Computed values

| compound | space group | theory | remark | result |
|---|---|---|---|---|
| Mg<sub>7</sub>ZnGe<sub>4</sub> | P-43m, #215 | PET-OMAD-S (machine-learned potential) | - | unit cell volume 250.6 Å³; number of formula units Z 1 |
| Ti6PdAu | Pm-3 | PET-OMAD-S (machine-learned potential) | - | unit cell volume 126.2 Å³; number of atoms in the cell 8 |
| NiPdGe2 | Pmn21 | MACE-MPA-0 (machine-learned potential) | - | volume of the unit cell 121.2 Å³; number of formula units Z 2 |
| Pt<sub>10</sub>InPb | Pmmm, #47 | r2SCAN+rVV10 | - | cell volume V 192.0 Å³; number of atoms in the cell 12 |
| TaVRh<sub>2</sub> | P4/mmm, #123 | AM05 | - | unit cell volume (Z = 1) 57.31 Å³ |
| Ba<sub>2</sub>PdIn | R3m, #160 | r2SCAN+rVV10 | - | unit-cell volume (hexagonal axes, Z = 3) 487.4 Å³ |
| Mn<sub>2</sub>Zn<sub>3</sub>Sb<sub>4</sub> | P3m1, #156 | r2SCAN+rVV10 | - | conventional cell volume (72 atoms) 1647 Å³; volume per atom 22.87 Å³ |
| HfMn3P2 | I4mm | DFT-HSE06 | doubtful | volume of the unit cell 186.0 Å³; number of atoms in the cell 12 |